Calculated properties

Compound & Space group & Method & Remark & Result \\
\hline
orthorhombic copper cadmium germanium sulfide & - & HSE06+D3 & - & unit cell volume (16 atoms) 308.5 Å³; volume per atom 19.28 Å³ \\
LaZnGe & #119 & r²SCAN & - & unit cell volume 277.4 Å³; number of atoms in the cell 12 \\
CoPt8 & #139 & MEAM (force field) & - & unit cell volume (Z = 2) 265.2 Å³; volume per atom 14.73 Å³ \\
BaAg2Si2 & #139 & r2SCAN+SOC & - & unit cell volume 217.6 Å³; number of atoms in the cell 10 \\
TiPt8 & #139 & HSE & - & unit cell volume 270.0 Å³; number of atoms in the cell 18 \\
Au2CuSn3 & C2/m & PET-MAD-S 1.6 (machine-learned potential) & - & unit cell volume 516.3 Å³; number of atoms in the cell 24 \\
Ni3Si & Pm-3m & r²SCAN & - & unit cell volume 41.58 Å³; number of atoms in the cell 4 \\
ordered Mg0.5Cd0.5Se0.5S0.5 & #25 & r²SCAN & - & unit cell volume 163.7 Å³; number of atoms in the cell 8 \\
AlW5 & C2/m & GGA-PBEsol & - & unit cell volume 186.1 Å³; number of atoms in the cell 12 \\
ordered Mg0.4Cd0.6S & #160 & PET-OMat-S (machine-learned potential) & - & unit cell volume (hexagonal axes, 30 atoms) 747.4 Å³ \\
Ta12O29(PO4) & C2 & r²SCAN & - & unit cell volume (92 atoms) 1249 Å³; volume per atom 13.58 Å³ \\
lithium tetrafluoroborate & #82 & r2SCAN+rVV10 & - & unit cell volume (Z = 2) 158.6 Å³ \\
Gd2YTaO7 & #63 & r²SCAN & - & unit cell volume (Z = 4) 595.3 Å³; volume per atom 13.53 Å³ \\
Co3Al2Si & #123 & HSE & - & unit cell volume (Z = 1) 66.36 Å³; volume per atom 11.06 Å³ \\
SrPdTl2 & #63 & r²SCAN & - & unit cell volume (Z = 4) 413.8 Å³ \\
Cs2Sr2BiAs & P4mm & PBEsol+D3(BJ) & - & unit cell volume (Z = 1) 248.3 Å³ \\
CsAg2RhF6 & R-3 & r²SCAN & - & unit cell volume (hexagonal axes) 529.7 Å³; number of atoms in the cell 30; volume per atom 17.66 Å³ \\
Ca8Si19O40F12 & P1 & r²SCAN & - & unit cell volume (Z = 1) 1078 Å³; volume per atom 13.65 Å³ \\
InAlO3 & #161 & GGA-PBEsol & - & unit cell volume (hexagonal axes) 307.6 Å³; number of atoms in the cell 30; volume per atom 10.25 Å³ \\
ordered ScTe1.75Se0.25 & #8 & PET-OMat-S (machine-learned potential) & - & unit cell volume 639.5 Å³; number of atoms in the cell 24; volume per atom 26.65 Å³ \\
Cu2SO4 & I41/amd & r2SCAN+U+rVV10 & - & unit cell volume 289.8 Å³; number of formula units Z 4 \\
Ga4NP2Sb & #160 & SevenNet-l3i5 (machine-learned potential) & - & unit cell volume (hexagonal axes, Z = 3) 491.8 Å³ \\
Cu3Au-type Pt3Cd & - & PET-MAD-S 1.6 (machine-learned potential) & - & unit cell volume 64.42 Å³; number of formula units Z 1; volume per atom 16.11 Å³ \\
Zn3Se2Te & P3m1 & Stillinger-Weber (force field) & - & unit cell volume (Z = 2) 296.9 Å³ \\
Lu2Mg2Co15 & #166 & r²SCAN & - & unit cell volume (hexagonal axes) 734.2 Å³; number of atoms in the cell 57 \\
Sc2CoGa & #225 & MACE-MPA-0 (machine-learned potential) & not the ground state & unit cell volume 270.7 Å³; number of atoms in the cell 16 \\
Eu3Mg2Cu2P4 & #164 & MACE-MPA-0 (machine-learned potential) & - & unit cell volume (11 atoms) 226.6 Å³ \\
ordered SrZr0.5Ti0.5O3 & #25 & AM05 & - & unit cell volume (10 atoms) 132.3 Å³ \\
C15 CaAl2 & - & optB88-vdW & - & unit cell volume (24 atoms) 507.6 Å³; volume per atom 21.15 Å³ \\
Ca2CrMoO8 & I-4m2 & rMS-RPBEl & - & unit cell volume (24 atoms) 366.7 Å³; volume per atom 15.28 Å³ \\
CsBe2As2 & #139 & r2SCAN+rVV10 & - & unit cell volume 212.3 Å³; number of formula units Z 2; volume per atom 21.23 Å³ \\
HfMoB4 & #191 & DFT-LDA & - & unit cell volume (6 atoms) 53.62 Å³ \\